DFT results

## SrTaS₃ (Pnma, no. 62)
r²SCAN, from the Fermi surface results
mean plasma frequency: 1.78 eV

## ZrIr (Cmcm, no. 63)
r²SCAN, from the Fermi surface results
mean plasma frequency: 4.25 eV

## Cu₉Al₃Ge (P4̄3m, no. 215)
r²SCAN, from the Fermi surface results
mean plasma frequency: 3.52 eV

## LiIr3 (Imm2)
r²SCAN, from the Fermi surface results
mean plasma frequency: 6.21 eV

## TiCuSi (Pnma, no. 62)
r²SCAN, from the Fermi surface results
mean plasma frequency: 2.66 eV

## Cs₂Pd₂Sn (R3̄m, no. 166)
r²SCAN+rVV10, from the Fermi surface results
mean plasma frequency: 3.54 eV

## Lu₃As₂Se (Immm, no. 71)
r²SCAN, from the Fermi surface results
mean plasma frequency: 4.45 eV

## Ge₅Te₄I (I4/mmm, no. 139)
r²SCAN+rVV10, from the Fermi surface results
mean plasma frequency: 3.78 eV